Within DFT (r2SCAN), hexagonal Sc₃GaB₄ (P-6m2) is found to have a ρ_calc of 4.11 g/cm3, a decomposition energy ΔE_d (compound minus competing phases) of 73 meV per atom, a cohesive energy of 5.74 eV/atom and a DOS(E_F) of 0.49 per eV per atom.